r²SCAN+U gives trigonal MoInSrF<sub>6</sub> (P-31c, No. 163) a mean Bader atomic volume of strontium of 18.4 Å3, a mean Bader atomic volume of indium of 29.9 Å3, a mean Bader atomic volume of molybdenum of 13.4 Å3 and a mean Bader atomic volume of fluorine of 17.3 Å3.
r2SCAN meta-GGA gives rhombohedral Fe<sub>3</sub>V<sub>2</sub>Ge<sub>2</sub> (R3m, No. 160) a net magnetization of 0.0 μB/atom.
r²SCAN+rVV10 predicts that orthorhombic CrInS<sub>3</sub> (Cmc2<sub>1</sub>, No. 36) has a modulus of rigidity of 23.1 GPa, an E-modulus of 59.7 GPa, a Poisson's ratio of 0.29, a volumetric mass density of 4.26 g cm⁻³, a bulk modulus of 39.1 GPa and an A<sub>U</sub> of 3.8.
r²SCAN+rVV10 predicts that monoclinic HfS<sub>2</sub>Cl<sub>2</sub> (C2/m, No. 12) has a m*<sub>e</sub> (∥ layers) of 2.3 m_e, a DOS effective mass m<sub>d</sub>* of the conduction band of 2.9 m_e, a CB effective density of states at room temperature of 1.2e+20 cm^-3, a ΔE to next CB of 0.31 eV, a hole effective mass of 2.2 m_e and an in-plane hole mass of 4.0 m_e.
optB86b-vdW predicts that orthorhombic FeN<sub>2</sub> (Pnnm, No. 58) has an average DOS within approximately ±0.4 eV of the Fermi level of 0.897 states/eV per atom.
DFT (PBEsol) gives SrPd3O6 (Cmmm) (temperature: 300) (remark: without scattering by electrons) a phonon thermal conductivity κ<sub>ph</sub> in the best heat-conducting direction at room temperature (Boltzmann transport, PBEsol functional) of 29.83 W/m-K, an average κ<sub>L</sub> at room temperature without isotope scattering (PBEsol, phonon BTE) of 29.42 W/m-K, a κ<sub>L</sub> along a at room temperature (PBEsol, phonon BTE) of 29.83 W/m-K, a lattice thermal conductivity along the b axis at room temperature from the Boltzmann transport equation with PBEsol of 27.11 W/m-K and a PBEsol phonon thermal conductivity in the c direction at room temperature from the Boltzmann transport equation of 28.62 W/m-K.
HSE06+SOC predicts that Al2Te5 (C2/m) has an undoped Seebeck coefficient along the best-conducting direction at 900 K of -200 μV K⁻¹, an undoped Seebeck coefficient along the second-best conducting direction at 900 K of -87 μV K⁻¹ and a zero-doping Seebeck coefficient at 900 K in the third most conductive principal direction of -142 μV K⁻¹.
DFT (PBEsol) predicts that Al3BN3P (P3m1) has a frequency of the lowest Γ-point optical mode (negative values denote imaginary frequencies) of 135.0 cm⁻¹.
HSE06 hybrid DFT predicts that a selenium interstitial (Se<sub>i</sub>) in tetragonal ordered BeTe<sub>0.5</sub>Se<sub>0.5</sub> (I-42d, No. 122) (remark: further charges may be stable) has a (0/2+) defect level above the top of the valence band of 0.18 eV, a (0/2+) defect level below the bottom of the conduction band of 2.77 eV, a (2−/0) defect level above the top of the valence band of 2.81 eV and a (2−/0) defect level below the bottom of the conduction band of 0.15 eV.
r²SCAN+rVV10 with HSE06 band edges gives Pnma NiGe(001) on I-42m Cu2CdSnS4(001) (remark: this method failed a lab check: a barrier's change between two metals on one substrate) an electron Schottky barrier of 0.206 eV and a hole Schottky barrier of 0.864 eV.
r²SCAN+rVV10 gives I41/a CaMoO4(101) on Pnna SnWO4(110) a work of separation W<sub>sep</sub> of 0.77 J m-2, a shortest interfacial contact distance of 2.09 Å and an interface dipole (ID) of -0.52 eV.
r2SCAN meta-GGA gives orthorhombic Tl<sub>2</sub>PdEu (Cmcm, No. 63) a modulus of rigidity of 13.0 GPa, an E-modulus of 36.2 GPa, a Poisson's ratio of 0.39, a volumetric mass density of 11.1 g cm⁻³, a bulk modulus of 51.7 GPa and an A<sub>U</sub> of 6.6.
HSEsol gives monoclinic Sn<sub>2</sub>Ga<sub>3</sub>Au<sub>8</sub> (C2/m, No. 12) an average DOS within approximately ±0.4 eV of the Fermi level of 0.255 states/eV per atom.
HSE06 hybrid DFT gives ReBr3 (R-3m) a calculated electronic band gap of a single layer of 1.89 eV.
r2SCAN meta-GGA predicts that monoclinic Pt<sub>4</sub>Ni<sub>3</sub>Cr<sub>2</sub> (C2/m, No. 12) has a Fermi-level density of states of 0.91 per eV per atom.
r2SCAN meta-GGA predicts that YCo9Al2 (P4/mbm) has a nearest-neighbour Co–Co distance of 2.25 Å, a nearest-neighbour bond length d(Co–Al) of 2.55 Å and a nearest-neighbour bond length d(Y–Co) of 2.98 Å.
r2SCAN meta-GGA gives Ag7Au3Al (P3m1) an average Ag Bader charge of -0.01 e, an average Au Bader charge of -0.41 e and an average Al Bader charge of 1.32 e.
r2SCAN meta-GGA gives LaMg11Pt (C2/m) a reflectivity at 450 nm of 66 %, a reflectivity at 550 nm of 71 %, a reflectivity at 633 nm of 74 % and a reflectivity at 650 nm of 74 %.
DFT (PBEsol) gives ScTiAg4 (P4/mmm) (on the lattice of ScTiCu4) a net magnetization of 0.1 μB/atom.
DD-RSH-CAM predicts that selenium substituting for iodine (SeI) in monoclinic PtI<sub>3</sub> (C2/c, No. 15) (8f site at (0.14, 0.1, 0.12)) has a (−/0) defect level above the top of the valence band of 0.65 eV and a (−/0) defect level below the bottom of the conduction band of 0.32 eV.
r²SCAN+U predicts that SrCaMnTiO6 (Pma2) has an E_above_hull of 30 meV per atom and a volumetric mass density of 4.86 g cm⁻³.
r²SCAN+rVV10 predicts that orthorhombic FeLuCsS<sub>3</sub> (Cmcm, No. 63) has a mean Bader atomic volume of cesium of 36.1 Å3, a mean Bader atomic volume of lutetium of 13.5 Å3, a mean Bader atomic volume of iron of 12.4 Å3 and a mean Bader atomic volume of sulfur of 30.6 Å3.
r2SCAN meta-GGA predicts that CoNi3Zn (P21/m) has a Drude plasma energy ħΩ_p of 5.20 eV, a r.m.s. Fermi speed of 3.55 ×10⁵ m/s, a product of resistivity and mean free path of 9.47 ×10⁻¹⁶ Ω m², a ħω_p,min of 5.12 eV, a maximum plasma energy ħω_p of 5.35 eV and a ρ × λ (best axis) of 8.03 ×10⁻¹⁶ Ω m².
r2SCAN meta-GGA predicts that orthorhombic RuLu<sub>3</sub> (Pnma, No. 62) has an incompressibility of 73 GPa.